Computed values

## OsSbSe in P2$_{1}$/c, p-type transport
HSE06 with spin–orbit coupling results
peak relaxation-time-normalized power factor at 300 K: 21 ×10¹⁰ W/(m K² s)
peak relaxation-time-normalized power factor at 600 K: 36 ×10¹⁰ W/(m K² s)
peak relaxation-time-normalized power factor at 900 K: 42 ×10¹⁰ W/(m K² s)

## AlNi$_{2}$Ta(111) surface in Fm$\bar{3}$m, Ni-terminated, with Ta beneath
DFT-r2SCAN results
electron work function: 4.63 eV

## I$_{3}$V in C2/m
r²SCAN+D3(BJ) results
average I-site bond length (2 nearest neighbors): 2.759 Å

## Dy3AgGeS7 in No. 173, Sb_Ge center, in the growth that favours it most
r²SCAN with HSE06 band edges results
charge-state +1 formation energy (E$_{F}$ at the VB maximum): -0.08 eV
charge-state 0 formation energy (E$_{F}$ at the VB maximum): 1.59 eV
charge-state -1 formation energy (E$_{F}$ at the VB maximum): 3.40 eV

## β-O$_{5}$V$_{2}$, uniaxial strain ∥ [100]: +2.4%, transverse dimensions constant
rVV10 results
wavenumber of the lowest-lying optical phonon at the Brillouin zone centre (negative if imaginary): 79.46 cm^-1

## DyNaSe$_{2}$ in R$\bar{3}$m, fluorine dopant on a selenium site
DFT-HSE06 results
remark: 4f levels left out
(+/0) defect level above the top of the valence band: 2.58 eV
donor ionization energy (+/0): 0.04 eV

## BaN$_{6}$(101) surface in P2$_{1}$/m, terminated by 2 N, with N beneath, from the bulk band edges
DFT-HSE06 results
surface ionization potential: 7.42 eV

## IrPd$_{2}$Te$_{4}$ in C2/m
DFT-r2SCAN results
hyperbolic window width: 0.00 eV
mean imaginary dielectric constant ε₂ due to interband transitions at wavelengths of 800 to 2500 nm: 45

## Al$_{2}$Ga$_{3}$Hf in Cmmm
DFT-r2SCAN results
L* (CIELAB colour): 84
CIELAB a*: 2
CIE b*: -3
chroma (C*$_{ab}$): 3

## Hf4N2AsTe in P-6m2, on the lattice of Hf4C2AsTe
DFT-PBEsol results
intrinsic resistivity at 300 K: 37.2 uOhm cm

## AgAsO$_{6}$V in C2/c, for T = 600 K
DFT-r2SCAN results
cubic anharmonicity of the forces at classical thermal amplitudes as a percentage of the harmonic term: 20
four-phonon scattering as a percentage of all scattering of heat-carrying phonons: 13
percentage contribution of tunneling to thermal conductivity: 20

## Ba$_{4}$MgN$_{6}$Si$_{2}$ in Fddd
DFT-r2SCAN results
rms vibrational amplitude of Ba in the a direction at 298 K: 0.105 Å
rms vibrational amplitude of Ba in the b direction at 298 K: 0.097 Å
rms thermal displacement of Ba atoms parallel to c at 298 K: 0.092 Å
rms vibrational amplitude of Mg in the a direction at 298 K: 0.077 Å
rms vibrational amplitude of Mg in the b direction at 298 K: 0.098 Å
rms thermal displacement of Mg atoms parallel to c at 298 K: 0.085 Å